DFT results

Q: What does r2SCAN+D3(BJ)-ATM give for LaAsO3 (R3m, no. 160)?
A: The conventional cell volume (hexagonal axes) is 295.5 Å³ and the number of formula units Z is 3.

Task: estimate the PBEsol result for La2Cu4ZnHg3 intermetallic (C222, no. 21).
Answer: conventional cell volume 392.5 Å³ and number of atoms in the cell 20